Pd6AuSb2 (C2/m) was studied in r2SCAN meta-GGA, where its volume of the unit cell equals 300.8 Å³ and its number of atoms in the cell equals 18.
Within r2SCAN meta-GGA, the Li-Ta-Ir-In compound LiTaIrIn (F-43m, no. 216) is found to have a volume of the unit cell of 252.2 Å³ and a number of atoms in the cell of 16.
CaV2O6 (calcium vanadium oxide) (C2/m, no. 12) was studied in r2SCAN+rVV10, where its volume of the unit cell equals 242.3 Å³ and its number of formula units Z equals 2.
Within r2SCAN meta-GGA, RbInH2 (rubidium indium hydride) (I41/amd, no. 141) is found to have a volume of the unit cell (Z = 8) of 741.4 Å³.
Ba2P2O7 (C2/m, no. 12) was studied in HSE06 hybrid DFT, where its volume of the unit cell (Z = 2) equals 367.3 Å³.
Within rigid-ion Morse (force field), MgZn5O6 (magnesium zinc oxide) (P31m, no. 157) is found to have a volume of the unit cell (12 atoms) of 140.4 Å³.
Within WC, Al5P2As3 (I-4m2) is found to have a volume of the unit cell (20 atoms) of 438.0 Å³.
Within GGA-PBEsol, Cs2TlMnCl6 (cesium thallium manganese chloride) (Fm-3m, no. 225) is found to have a volume of the unit cell of 1179 Å³ and a number of atoms in the cell of 40.
Within r2SCAN meta-GGA, the La-Rh-Zn compound LaRh2Zn3 (P6/mmm, no. 191) is found to have a volume of the unit cell of 104.6 Å³ and a number of atoms in the cell of 6.
Within r2SCAN meta-GGA, Hf2N2O (P21/m, no. 11) is found to have a volume of the unit cell (10 atoms) of 124.3 Å³.
CsTaS3 (cesium tantalum sulfide) (Pna21, no. 33) was studied in r2SCAN+rVV10, where its volume of the unit cell (20 atoms) equals 555.2 Å³.
Within r2SCAN meta-GGA, the La-Ni-Zn compound LaNiZn (Pnma, no. 62) is found to have a volume of the unit cell (12 atoms) of 233.4 Å³ and a volume per atom of 19.45 Å³.
Cd4Hg2S3Se3 (P3m1, no. 156) was studied in GGA-PBEsol, where its volume of the unit cell equals 319.4 Å³ and its number of formula units Z equals 1.
ScGaAl2O6 (scandium gallium aluminum oxide) (Cm, no. 8) was studied in GGA-PBEsol, where its volume of the unit cell equals 213.3 Å³, its number of atoms in the cell equals 20 and its volume per atom equals 10.66 Å³.
ZrGeSi4N8 (P1, no. 1) was studied in GFN1-xTB (tight binding), where its volume of the unit cell (Z = 1) equals 156.7 Å³ and its volume per atom equals 11.19 Å³.
Within r2SCAN meta-GGA, Au8AlGe2 (gold aluminum germanide) (Immm, no. 71) is found to have a volume of the unit cell (Z = 2) of 398.9 Å³.
FrLiHgTe2 (francium lithium mercury telluride) (I-4m2, no. 119) was studied in GGA-PBEsol, where its volume of the unit cell equals 331.9 Å³, its number of atoms in the cell equals 10 and its volume per atom equals 33.19 Å³.
Rb3Ba2La3Pt4Zn4C12 (P-3m1, no. 164) was studied in r2SCAN+rVV10, where its volume of the unit cell (Z = 1) equals 590.8 Å³ and its volume per atom equals 21.10 Å³.
cubic Rb2TeI6 was studied in rev-vdW-DF2, where its volume of the unit cell equals 1556 Å³ and its number of atoms in the cell equals 36.
Sr2ZrPbO6 (P4/mmm) was studied in GGA-PBE, where its volume of the unit cell (10 atoms) equals 150.5 Å³.
Within GGA-PBEsol, CaGa (Cmcm) is found to have a volume of the unit cell (8 atoms) of 198.1 Å³ and a volume per atom of 24.76 Å³.
Within optB88-vdW, Zr5Ge3 (zirconium germanide) (P63/mcm, no. 193) is found to have a volume of the unit cell of 318.2 Å³ and a number of formula units Z of 2.
Within r2SCAN+rVV10, Na2CoScO4 (sodium cobalt scandium oxide) (P2/m, no. 10) is found to have a volume of the unit cell (8 atoms) of 82.64 Å³.
ScCu4Sn (F-43m) was studied in r2SCAN meta-GGA, where its volume of the unit cell equals 348.0 Å³ and its number of atoms in the cell equals 24.
Within r2SCAN meta-GGA, NaBaNb2O6 (sodium barium niobium oxide) (P4/mmm, no. 123) is found to have a volume of the unit cell of 130.8 Å³ and a number of formula units Z of 1.
Within rSCAN, In4PAsSb2 (P-4m2) is found to have a volume of the unit cell of 246.8 Å³ and a number of formula units Z of 1.
K2AsBr5 (C2) was studied in r2SCAN meta-GGA, where its volume of the unit cell (Z = 2) equals 659.5 Å³ and its volume per atom equals 41.22 Å³.
Within r2SCAN meta-GGA, BaRuO3 (barium ruthenium oxide) (Pmn21, no. 31) is found to have a volume of the unit cell of 294.2 Å³, a number of formula units Z of 4 and a volume per atom of 14.71 Å³.
the Pd-Pt compound Pd4Pt5 (I4/mmm, no. 139) was studied in GGA-PBEsol, where its volume of the unit cell (Z = 2) equals 266.0 Å³.
Rh3InC (rhodium indium carbide) (Pm-3m, no. 221) was studied in r2SCAN meta-GGA, where its volume of the unit cell equals 68.05 Å³ and its number of atoms in the cell equals 5.
RhCo3P (rhodium cobalt phosphide) (Pm-3m, no. 221) was studied in SCAN+rVV10, where its volume of the unit cell equals 66.74 Å³ and its number of atoms in the cell equals 5.
Within MACE-MPA-0 (machine-learned potential), the Co-Ru-Ag compound CoRuAg16 (C2/m, no. 12) is found to have a volume of the unit cell (Z = 2) of 627.1 Å³.